DFT results

[HSE06 hybrid DFT] Pt2AlIn2 (space group No. 8): cell volume V = 188.5 Å³, number of formula units Z = 2, volume per atom = 18.85 Å³